composition	unit-cell volume (measured) [Å³]
P2O5 (metastable rhombohedral, R3c, 84 atoms per cell, hexagonal axes)	1224